Calculated properties

| Compound | Symmetry | System | Functional | r2SCAN Ziman electron-phonon resistivity at 77 K, SOC-corrected where applicable [micro-ohm cm] |
|---|---|---|---|---|
| CsHf3SnBi4 | P6/mmm | spin-orbit: if heavy | the Boltzmann equation for a metal (r2SCAN, scaled by Ziman's formula, with PBEsol's spin-orbit correction) | 15.13 |